Ag2CdSiSe3Te (Cm), +3% biaxial strain in the (100) plane by HSE06 hybrid DFT => longest distance from Ag to its first shell of neighbours 2.791 Å, strain normal to the (100) plane -2.406 %